According to PET-OMAD-S (machine-learned potential), titanium zinc indium carbide (Ti4ZnInC2) in #187 has a conventional cell volume (Z = 1) of 111.9 Å³ and a volume per atom of 13.99 Å³.